When VSrN2 in #129 is calculated with r²SCAN+rVV10, the unit cell volume (8 atoms) is 109.8 Å³.
When rock-salt scandium nitride in #225 is calculated with optB86b-vdW, the unit cell volume is 90.32 Å³, the number of formula units Z is 4 and the volume per atom is 11.29 Å³.
When Cd3Mg2SSe4 in #44 is calculated with r2SCAN meta-GGA, the volume of the conventional unit cell is 541.4 Å³ and the number of formula units Z is 2.
We ran PET-OMATPES (a learned potential that was trained on r²SCAN), at its own relaxed structure and not DFT's on rock-salt calcium selenide and found that its volume of the unit cell is 209.9 Å³, its number of formula units Z is 4 and its volume per atom is 26.24 Å³.